{"formula": "monoclinic ZrO2", "case": "Sr(Zr)-F(i) pair", "xc": "HSE06", "remark": "Sr_Zr–F_i(0) can rearrange into a lower defect; the host may rearrange around Sr_Zr–F_i(0); Sr_Zr–F_i can rearrange into a lower defect; the host may rearrange around Sr_Zr(0); the host may rearrange around F_i(0); F_i can rearrange into a lower defect", "association energy (Sr(Zr)× + F(i)× → (Sr(Zr)–F(i))×, positive if bound) [eV]": 1.67}
{"formula": "TiSnO4", "sg": "Cm, #8", "case": "holes", "xc": "r²SCAN + spin-orbit coupling", "thermoelectric power at 300 K and a carrier density of 1e+18 cm⁻³ [μV K⁻¹]": 559, "thermoelectric power at 300 K and a carrier density of 1e+19 cm⁻³ [μV K⁻¹]": 362, "thermoelectric power at 300 K and a carrier density of 1e+20 cm⁻³ [μV K⁻¹]": 176, "thermoelectric power at 300 K and a carrier density of 1e+21 cm⁻³ [μV K⁻¹]": 51}
{"formula": "CuAgSO4", "sg": "I-4, #82", "xc": "r²SCAN", "hole conductivity effective mass (directional harmonic mean) [mₑ]": 2.477}
{"formula": "Ag2Li2SrP2", "sg": "R-3m, #166", "xc": "PBEsol", "theoretical bandgap [eV]": 0.2}
{"formula": "Ba2ScInSe5", "sg": "Cmc21", "xc": "r²SCAN+rVV10", "EFG Vzz (Sc) [×10²¹ V/m²]": 1.23, "Sc quadrupolar asymmetry parameter ηQ": 0.13, "magnitude of CQ(Sc) [MHz]": 6.55, "highest ν_NQR(Sc) [MHz]": 1.40, "EFG Vzz (In) [×10²¹ V/m²]": 10.0, "In quadrupolar asymmetry parameter ηQ": 0.81}
{"formula": "melilite-type Ca2ZnSi2O7", "case": "holes", "xc": "r²SCAN + spin-orbit coupling", "peak thermoelectric power factor per relaxation time at 300 K [×10¹⁰ W/(m K² s)]": 7.5, "peak thermoelectric power factor per relaxation time at 600 K [×10¹⁰ W/(m K² s)]": 13, "peak thermoelectric power factor per relaxation time at 900 K [×10¹⁰ W/(m K² s)]": 15}
{"formula": "La8InBi5", "sg": "I-4, #82", "xc": "r²SCAN+rVV10", "EFG Vzz (In) [×10²¹ V/m²]": 0.59, "In quadrupolar asymmetry parameter ηQ": 0.00, "magnitude of CQ(In) [MHz]": 11.1, "highest ν_NQR(In) [MHz]": 1.84}
{"formula": "Sr2MgGe2O7", "sg": "P-42_1m, #113", "xc": "HSE06", "high-frequency dielectric constant ε∞": 2.80, "optical refractive index": 1.67, "Δn": 0.027, "reflectivity below the band gap": 0.063, "electronic polarizability volume [Å³ per formula unit]": 15.9}